ZnCdSSe (space group Pmc2$_1$, no. 26) / r2SCAN / conventional cell volume: 191.6 Å³ / number of atoms in the cell: 8
Cu3PaTe4 (space group P-43m) / r²SCAN+rVV10 / unit cell volume (8 atoms): 224.7 Å³
CsGeBiI$_6$ (space group P312, no. 149) / PET-OMAD-S (machine-learned potential) / unit cell volume (9 atoms): 441.1 Å³ / volume per atom: 49.01 Å³
Sr$_2$HgMoO$_6$ (space group I4/m, no. 87) / r2SCAN / unit-cell volume (Z = 2): 279.8 Å³